Calculated properties

Crystal, Symmetry, Functional, Result
Sr3Pd3Cu, C2/m, DFT-r2SCAN, avg. Bader vol. (Sr) 20.4 Å³; avg. Bader vol. (Pd) 31.0 Å³; avg. Bader vol. (Cu) 18.8 Å³
Hf2RhPt, Pmc21, DFT-r2SCAN, unscreened Drude ħω_p 3.32 eV; unscreened plasma energy (minimum over polarisation directions) 3.24 eV; lowest plasmon energy 14.15 eV; absorptance averaged over the solar spectrum in the opaque limit 47 %; daylight transmission at 10 nm thickness 26 %; hyperbolic bandwidth 0.00 eV